formula; space group; theory; result
Cs3PdCl (cesium palladium chloride); R3c, #161; r2SCAN+rVV10; unit cell volume (hexagonal axes, 30 atoms) 1463 Å³
Li-Pd-Ga compound LiPdGa2; Fm-3m, #225; PBEsol; "unit cell volume 224.5 Å³; number of atoms in the cell 16"
CoUTe2 (cobalt uranium telluride); P4/nmm, #129; r²SCAN; "unit cell volume 185.8 Å³; number of formula units Z 2; volume per atom 23.23 Å³"
La5N4H; C2/m; r²SCAN; unit cell volume (Z = 2) 370.4 Å³
TaTiSb; P4/nmm; HSE12s; volume of the conventional unit cell (Z = 2) 111.2 Å³
BaZn2Bi2; Fmmm; PBEsol; volume of the conventional unit cell (20 atoms) 546.3 Å³
ordered Al0.75Ga0.25Te0.25Se0.25S0.5; Cm, #8; r2SCAN+D3(BJ); "volume of the unit cell 393.8 Å³; number of atoms in the cell 16; volume per atom 24.61 Å³"
C14H10Br2Cu2N4; P2_1/c, #14; r2SCAN+rVV10; "unit cell volume (Z = 2) 729.0 Å³; volume per atom 11.39 Å³"
Ru3AgNi2; P3m1; PET-OMat-S (machine-learned potential); unit-cell volume (Z = 1) 81.47 Å³
Pb3SnTi2O9 (lead tin titanium oxide); P4/mmm, #123; r²SCAN; "cell volume V (Z = 1) 188.7 Å³; volume per atom 12.58 Å³"
Sr2WO5 (strontium tungsten oxide); C2/c, #15; r²SCAN; cell volume V (32 atoms) 468.7 Å³
ordered Ta0.6Nb0.4W; P2/m, #10; r²SCAN; "unit cell volume (10 atoms) 167.7 Å³; volume per atom 16.77 Å³"